First-principles data

formula & symmetry & case & method & remark & result \\
\hline
YIn₄I₇ & C2/m & - & r2SCAN+rVV10 & - & calculated minimum direct band gap 2.09 eV; calculated Eg^SOC 1.93 eV \\
Ba₃Pd₃Zn & Cmcm & - & r2SCAN & - & R(450 nm) 41 %; R(550 nm) 45 %; R(633 nm) 47 %; R(650 nm) 47 % \\
Ca₃In₂O₆ & Pmc2₁ & - & r2SCAN & - & calculated minimum direct band gap 2.83 eV \\
Sc₂CuAl₉ & P4/mmm & - & r2SCAN & - & free-carrier plasma energy without interband screening 4.76 eV; minimum Drude plasma frequency over polarization directions 3.66 eV; lowest bulk plasmon energy 15.63 eV; Q_LSP (−ε′/ε″) at 633 nm 0.34; solar energy absorption of an opaque layer 32 %; T_lum (film thickness 10 nm) 12 % \\
Ce₂PaNp₃P₆ & C2/m & - & r2SCAN & - & magnetic moment 0.00 μB/atom \\
orthorhombic CaGeO₃ perovskite & - & interstitial O & r2SCAN with HSE06 band edges & further charges may be stable & zero-phonon line energy E_ZPL for capture of an electron by the defect with charge +1 2.88 eV; reorganization energy for electron capture by the q = +1 defect 1.04 eV; peak emission energy Eem for electron capture at charge +1 (if radiative) 1.85 eV; emission linewidth at 300 K for electron capture by the +1 charge state 0.66 eV \\
C₁₂H₁₀Br₂CdN₄S₄ & P2₁2₁2 & - & r2SCAN+rVV10 & - & enthalpy of formation -0.06 eV/atom \\
Sb2S3 & P21/m & sheet, 1 layer & r2SCAN+D3(BJ) & - & enthalpy of formation -0.22 eV/atom \\
Fe₅Sn & C2/m & - & r2SCAN & - & number of electrons in occupied 3d states per Fe atom 6.8; occupied Fe 3d band center relative to the Fermi level -2.51 eV; number of electrons in occupied 5s states per Sn atom 1.4; occupied Sn 5s band center relative to the Fermi level -8.93 eV; number of electrons in occupied 5p states per Sn atom 3.3; occupied Sn 5p band center relative to the Fermi level -4.36 eV \\
Sc2Mg3AgAu2 & P-4m2 & - & r2SCAN & - & hyperbolic window width 0.00 eV; average interband dielectric loss factor ε″ over the 800–2500 nm band 38 \\
1T-HfS₂ & - & Li interstitial defect & r2SCAN+rVV10 with HSE06 band edges & - & E(+1/0) - E_VBM 1.83 eV; E_CBM - E(+1/0) 0.02 eV \\
LiCu₂Sn & P6₃/mmc & - & r2SCAN & - & partial DOS of Cu 3d states at EF per eV and Cu atom 0.082; partial DOS of Sn 5s states at EF per eV and Sn atom 0.029; partial DOS of Sn 5p states at EF per eV and Sn atom 0.47 \\
Al₀.₂₅Ga₀.₇₅N/GaN(0001) heterojunction with an interfacial Cu interstitial & - & incorporated dose: 2.85x10^14 at/cm2 & r2SCAN & - & interfacial segregation energy relative to bulk GaN -0.07 eV; interfacial segregation energy relative to bulk Al₀.₂₅Ga₀.₇₅N -0.04 eV; solute energy within Al₀.₂₅Ga₀.₇₅N referenced to that within GaN -0.03 eV \\
HfCuSi₂ & P4/nmm & - & r2SCAN & - & enthalpy of formation -0.47 eV/atom \\
ordered PbZr₀.₅Ti₀.₅O₃ & Cc & - & r2SCAN & - & distance to the convex hull 31 meV atom⁻¹; cohesive energy Ec 5.92 eV/atom; density 7.89 g/cc; SOC-corrected formation energy -2.550 eV/atom \\
glassy Zr0.54Y0.46OxNy (N/(N+O) = 0.05) & - & - & r2SCAN+rVV10 & a learned potential made the glass & density 5.249 g/cc; elastic modulus 126.157 GPa; average coordination number of the cations 6.291; bond length averaged over all bonds 2.211 Å; per-atom formation energy -3.641 eV/atom \\
YRh6Ge4 & P-6m2 & - & r2SCAN & - & calculated Eg 0.00 eV \\
Tl₂Hg₂PdCl₈ & C2/m & - & r2SCAN+rVV10 and r2SCAN & - & Fröhlich coupling constant α for electrons 8.19; effective LO phonon energy ħω_LO 14 meV \\
UCoB₄ & Pbam & - & r2SCAN & - & free-carrier plasma frequency 1.27 eV; Fermi velocity vF (rms) 1.31 ×10⁵ m/s; ρ0λ product 42.8 ×10⁻¹⁶ Ω m²; smallest principal plasma frequency 0.84 eV; maximum plasma frequency 1.56 eV; resistivity–mean free path product along the best axis 26.9 ×10⁻¹⁶ Ω m² \\
Ti₃Cu & Pm-3n & - & HSE06 & - & average DOS within approximately ±0.2 eV of the Fermi level 0.557 states/eV per atom \\
AgGaGeS₄ & I-4 & - & r2SCAN & - & cV(298 K) 0.413 J/(g K) \\
Ag2InBSe4 & I-4 & neutral In vacancy, In-rich & r2SCAN & - & energy of formation with atoms fixed at their unrelaxed positions 3.94 eV; Δμ_tot 1 μB \\
KCu₃O₂(AsO₄)₂ & C2/m & - & r2SCAN & - & effective hole mass parallel to b 1.6 m0; hole effective mass along [10−1] 19 m0; mh* at 13° from [101] 43 m0 \\
NiAg₂Cu₄ & R3m & at 15 gigapascals & OFR2 & - & average DOS within approximately ±0.2 eV of the Fermi level 0.418 states/eV per atom; largest local spin magnetic moment μ_spin 0.002 μB \\
tetragonal KN₃ (100)/orthorhombic SnS (100) junction & - & - & r2SCAN+rVV10 with HSE06 band edges & - & valence band lineup (KN₃ measured from SnS) -1.73 eV; conduction band lineup (KN₃ measured from SnS) 2.56 eV \\
PdN₂F₃ & C2/m & - & r2SCAN+rVV10 & without LO-TO splitting & highest optical phonon frequency at Γ 2405 cm⁻¹ \\
ScMgGe & P-62m & - & r2SCAN & - & Fermi-level density of states 0.34 per eV per atom \\
KSbO₂ & C2/c & hole-type charge carriers & r2SCAN with spin–orbit coupling & - & S at carrier concentration 1e+18 cm⁻³ and T = 900 K 793 μV/K; S at carrier concentration 1e+19 cm⁻³ and T = 900 K 595 μV/K; S at carrier concentration 1e+20 cm⁻³ and T = 900 K 396 μV/K; S at carrier concentration 1e+21 cm⁻³ and T = 900 K 200 μV/K \\
MnBr₂·2H₂O & C2/m & - & r2SCAN+U+rVV10 & - & electron effective mass at 26° from the normal to the ab plane 0.32 m0; electron mass parallel to the b-axis 0.39 m0; electron effective mass at 26° from the a axis 0.40 m0 \\
C₅H₁₀Cl₂CuN₄ & P-1 & - & r2SCAN+rVV10 shifted to the HSE06 gap & - & n (λ = 589 nm, E at 21° to c) 1.55; refractive index at 589 nm for light polarized at 33° to b 1.73; n(589 nm) at 30° from the a axis 1.78 \\
Bi₂NiGaO₆ & R3 & - & r2SCAN+U and HSE06 & - & highest electromechanical coupling k² in the thickness-shear mode 7.9 %; largest effective transverse piezoelectric coefficient of a clamped film 1.12 C m⁻²; maximum thin-film energy harvesting figure of merit 3.9 GPa \\
LiCa₃Ni & Pnma & (301)-oriented surface, spin-restricted & r2SCAN & - & workfunction 2.76 eV \\